Computed values

Compound	Space group	Theory	Remark	Result
Au5 Co1	C2/m, No. 12	N12	another spin order may be lower	net magnetic moment per formula unit 1.64 μB
As2 Fe2 O7 Rb2	Imm2, No. 44	r²SCAN	-	magnetic moment 0.00 μB/formula unit
Y8Th3Co6Cd2	Cm	GGA-PBE	-	magnetic moment per formula unit 0.00 μB
ErInCu4	F-43m	GGA-PBEsol	another spin order may be lower	net magnetic moment 2.69 μB per formula unit
α-LiFeO2-type lithium indate	-	r2SCAN+rVV10	-	magnetic moment 0.00 μB/formula unit
L12 PdFe3	-	LDA (VWN)	-	magnetic moment 8.40 μB/formula unit
Ge1 O9 V3	P4/ncc, No. 130	r2SCAN+U	-	magnetic moment 0.00 μB per formula unit
Ba2TeSe3	Pc	r2SCAN+rVV10	-	total spin moment 0.00 μB per formula unit
Co2 Ni2 Ru1	C2/m, No. 12	vdW-DF2	another spin order may be lower	net moment 4.53 μB/formula unit
Tb3Fe5O12 (TbIG)	Ia-3d, No. 230	r2SCAN+D4	4f moments left out	magnetic moment 5.0 μB per formula unit
Mg2V4O9	C2/c	r²SCAN	-	total magnetic moment 6.0 μB per formula unit
In2 Rh2 Th1	Cmc21, No. 36	rev-vdW-DF2	-	magnetic moment per formula unit 0.00 μB